First-principles data

[r²SCAN+rVV10, harmonic] CaZnS2 (Pmn21): lowest r2SCAN vibrational frequency among modes that double the unit cell (negative for an imaginary mode) = 45 cm^-1, r2SCAN maximum zone-center phonon frequency without the nonanalytic correction = 367 cm^-1, lowest zone-center optical phonon frequency from r2SCAN (imaginary modes shown as negative) = 76 cm^-1, r2SCAN phonon frequency averaged over all modes = 198 cm^-1, zero-point energy (r2SCAN) = 36.8 meV/atom, first phonon band gap edge ratio from r2SCAN (upper/lower, 1 when there is no gap) = 1